The boron–copper complex (B_Si–Cu_i) in α-quartz SiO2 (P3221, #154) was studied in DFT (r2SCAN) (remark: the host may rearrange around B_Si–Cu_i(-2)), where its trap level Et − Ev (2-/0) equals 5.70 eV.
An arsenic-site vacancy in AgAl3As2Se2 (P-4m2, #115) was studied in r2SCAN with HSE06 band edges (remark: further charges may be stable), where its trap level Et − Ev (-/+) equals 1.11 eV, its trap depth Ec − Et (-/+) equals 0.95 eV, its trap level Et − Ev (3-/-) equals 2.01 eV and its trap depth Ec − Et (3-/-) equals 0.06 eV.
A magnesium self-interstitial in MgSn2O3 (Pnma, #62) was studied in hybrid DFT (HSE06) (remark: further charges may be stable), where its trap level Et − Ev (0/2+) equals 1.12 eV and its trap depth Ec − Et (0/2+) equals 0.51 eV.
Al on Si's site in MgHgSi2P4 (I-4) (site 2b at 0 0 0.5) was studied in r2SCAN with HSE06 band edges, where its trap level Et − Ev (-/0) equals 0.16 eV and its trap depth Ec − Et (-/0) equals 2.04 eV.
Within DD-RSH-CAM, an interstitial hydrogen atom in HfSnO4 (Cmmm, #65) is found to have a trap level Et − Ev (0/+) of 5.39 eV and a trap depth Ec − Et (0/+) of 0.02 eV.
Within hybrid DFT (HSE06), tungsten substituting for tantalum in Li7TaO6 (R3, #146) is found to have a trap level Et − Ev (0/+) of 3.74 eV, a trap depth Ec − Et (0/+) of 2.36 eV, a trap level Et − Ev (-/0) of 4.67 eV, a trap depth Ec − Et (-/0) of 1.42 eV, a trap level Et − Ev (2-/-) of 5.79 eV and a trap depth Ec − Et (2-/-) of 0.31 eV.
Arsenic substituting for selenium in CsTeSe3 (P21/c, #14) (atomic position 4e: 0.45, 0.2, 0.58) was studied in r2SCAN+rVV10 with HSE06 band edges (remark: further charges may be stable), where its trap level Et − Ev (-/0) equals 0.28 eV and its trap depth Ec − Et (-/0) equals 1.02 eV.
Within r2SCAN with HSE06 band edges, Sn on In's site in AgBi2InS5 (Cmc21) is found to have a trap level Et − Ev (-/+) of 1.08 eV and a trap depth Ec − Et (-/+) of 0.78 eV.